First-principles data

Within r2SCAN+rVV10, RbCuSc2Se4 (Cmcm, orthorhombic) is found to have a formation energy from the elements of -1.57 eV atom⁻¹.

Within r2SCAN+rVV10, Ca2TeCl2 (R-3m, rhombohedral) is found to have a formation energy from the elements of -2.40 eV atom⁻¹.

Mn2SSe (P4mm, tetragonal) was studied in LDA (remark: doubtful: it includes the strain energy of another functional's geometry), where its formation energy from the elements equals -0.44 eV atom⁻¹.

HoRh2Ge2 (I4/mmm, tetragonal) was studied in r2SCAN, where its formation energy from the elements equals -0.95 eV atom⁻¹.

Within r2SCAN, ErMoC2 (Pnma, orthorhombic) is found to have a formation energy from the elements of -0.42 eV atom⁻¹.

eta-TiNi3 (P63/mmc, hexagonal) was studied in r2SCAN, where its formation energy from the elements equals -0.47 eV atom⁻¹. When TiNi3 (P63/mmc) is measured, the formation enthalpy is -140 kJ/mol, or -0.363 eV/atom (D024).

AlB2P2As (I-4m2, tetragonal) was studied in WC, where its formation energy from the elements equals -0.18 eV atom⁻¹.

Mg2AlB6 (P6/mmm, hexagonal) was studied in r2SCAN, where its formation energy from the elements equals -0.18 eV atom⁻¹.

RhPtNiAl3 (P4mm, tetragonal) was studied in PBE, where its formation energy from the elements equals -0.88 eV atom⁻¹.

SrCdSbAs (Pnma, orthorhombic) was studied in r2SCAN, where its formation energy from the elements equals -0.75 eV atom⁻¹.

CsBa3SnBi (R3m, rhombohedral) was studied in r2SCAN, where its formation energy from the elements equals -0.75 eV atom⁻¹.

Within r2SCAN+U+rVV10, VTcBr6 (P-31m, trigonal) is found to have a formation energy from the elements of -0.84 eV atom⁻¹.

TlMnFeS3 (Pmm2, orthorhombic) was studied in r2SCAN, where its formation energy from the elements equals -0.69 eV atom⁻¹.

AgCuSn2 (P-3m1, trigonal) was studied in revPBE, where its formation energy from the elements equals 0.08 eV atom⁻¹.

Within r2SCAN, ScPtGe (Pnma) is found to have a formation energy from the elements of -1.15 eV atom⁻¹.

Be3B14 (P1) was studied in r2SCANh, where its formation energy from the elements equals -0.01 eV atom⁻¹.